{"compound": "monoclinic zirconium(IV) oxide", "space_group": "P21/c, No. 14", "system": "fluorine substituting for oxygen neighboring strontium substituting for zirconium", "method": "HSE06", "remark": "shallow levels aren't counted", "lowest stable net charge [e]": -1}